Crystal & Space group & System & Method & Remark & Result \\
\hline
HfInZnZr & I4/mmm, tetragonal & - & PET-MAD-S 1.6 (machine-learned potential) & - & lowest optical phonon at the zone centre (negative if imaginary) 89.17 cm⁻¹ \\
BFe & P$\bar{6}$m2, hexagonal & +2.25% biaxial strain in the (11-20) plane & hybrid DFT (HSE06) & without LO-TO splitting & highest zone-center phonon frequency 604 cm⁻¹ \\
AlIn$_3$Y$_5$ & P6$_3$/mcm, hexagonal & - & DFT (r2SCAN) & - & bulk modulus 59 GPa \\
Mo$_3$NbW$_2$ & Imma, orthorhombic & - & DFT (r2SCAN) & - & unscreened plasma energy of free electrons 7.27 eV; least unscreened plasma energy over polarisations 7.16 eV; lowest plasmon 10.82 eV; plasmonic quality −ε1/ε2 at 633 nm 0.05; sunlight absorbed by an opaque piece 35 %; daylight through a 10 nm film 16 % \\
Ga$_2$Hf$_3$Ta & Fmm2, orthorhombic & - & DFT (r2SCAN) & - & mean Bader basin volume (Hf) 16.8 Å³; mean Bader basin volume (Ta) 22.8 Å³; mean Bader basin volume (Ga) 19.6 Å³ \\
Ba2InTaS6 & P21/c & - & r2SCAN+rVV10 & - & mean Bader charge (Ba) 1.52 e; mean Bader charge (In) 1.48 e; mean Bader charge (Ta) 2.24 e; mean Bader charge (S) -1.13 e \\
PtZn in contact with InAlAs$_2$(001) & - & - & DFT (r2SCAN) & - & interface energy 0.64 J/m² \\
Li$_3$Mn$_4$O$_8$ & C2/m, monoclinic & - & r2SCAN+U & - & nearest neighbours (Mn–O) 1.89 Å; nearest neighbours (Li–O) 2.13 Å \\
Zn2ScAlSe5 & R3m & - & optB86b-vdW & - & net magnetic moment 0.00 μB per atom \\
Au$_3$SbSe$_4$ & P$\bar{4}$3m, cubic & - & DFT (r2SCAN) & - & lowest optical phonon at the zone centre (negative if imaginary) -35.01 cm⁻¹ \\
Be$_2$MgSe$_3$ & Cc, monoclinic & CB electrons & r2SCAN+SOC & - & Seebeck coefficient at 600 K (doping 1e+18 per cm³) -480 μV/K; Seebeck coefficient at 600 K (doping 1e+19 per cm³) -288 μV/K; Seebeck coefficient at 600 K (doping 1e+20 per cm³) -141 μV/K \\
RbNbO3 & P4mm & F on O's site, site 2c at 0.5 0 0.6 & hybrid DFT (HSE06) & - & transition level above valence band (+1/0) 3.05 eV; transition level below conduction band (+1/0) 0.01 eV \\
La4MnOS6 & P63mc & - & DFT (r2SCAN) & - & computed non-polar reference's band gap 1.16 eV \\
Pt$_3$Si$_4$Ti$_2$ & Cmce, orthorhombic & - & DFT (r2SCAN) & - & reflectance (450 nm) 46 %; reflectance (550 nm) 50 %; reflectance (633 nm) 54 %; reflectance (650 nm) 54 % \\
NiAu3 & I4/mmm & - & DFT (r2SCAN) & - & states at the Fermi level 0.59 per eV per atom \\
Chevrel-phase MnMo$_6$Se$_8$ & - & - & DFT (r2SCAN) & - & mean Bader charge (Mn) 1.19 e; mean Bader charge (Mo) 0.84 e; mean Bader charge (Se) -0.78 e \\
C$_{20}$H$_{18}$B$_2$N$_2$O$_{12}$ & P$\bar{1}$, triclinic & - & hybrid DFT (HSE06) & - & computed least direct gap 4.16 eV; computed band gap with spin-orbit coupling 4.13 eV \\
Cl$_6$PtTl$_2$ (111) surface & Fm$\bar{3}$m, cubic & terminated by TlCl$_3$ over Pt, from the bulk band edges & hybrid DFT (HSE06) & - & surface electron affinity 4.97 eV \\
AlMg$_2$Rh$_5$Si$_2$ & P4/mbm, tetragonal & - & DFT (r2SCAN) & - & reflectance (450 nm) 43 %; reflectance (550 nm) 50 %; reflectance (633 nm) 53 %; reflectance (650 nm) 54 % \\
Pm$\bar{3}$m YB$_6$(111)/P4/nmm NdOBr(001) interface & - & - & r2SCAN+rVV10 with HSE06 band edges & this method failed a lab check: a barrier's change between two metals on one substrate; 4f levels left out & electron barrier 1.77 eV; hole barrier 3.73 eV \\
ScVB3 & Cmcm & - & DFT (r2SCAN) & - & electrons per atom (filled shells, Sc 3d) 1.9; band centre from the Fermi level (filled shells, Sc 3d) -2.91 eV; electrons per atom (filled shells, V 3d) 3.8; band centre from the Fermi level (filled shells, V 3d) -2.02 eV; electrons per atom (filled shells, B 2p) 2.6; band centre from the Fermi level (filled shells, B 2p) -3.85 eV \\
BiPd$_{14}$Y & P4/mmm, tetragonal & - & DFT (r2SCAN) & - & mean interband ε2 from 800 to 2500 nm 54 \\
GaInO$_4$Zn & P2/m, monoclinic & defect pair of an O-site vacancy and an O-site vacancy, an ordered alloy & hybrid DFT (HSE06) & - & binding energy (positive if they attract) (v_O(0) + v_O(+2) → v_O–v_O(+2)) 0.87 eV; binding energy (positive if they attract) (v_O(0) + v_O(0) → v_O–v_O(0)) 0.15 eV \\
RbLaW2O8 & C2/m & - & DFT (r2SCAN) & - & shear modulus 37.1 GPa; Young's modulus 98.4 GPa; Poisson ratio 0.32; density 6.77 g/cm³; hydrostatic bulk modulus 92.9 GPa; universal anisotropy index 0.60 \\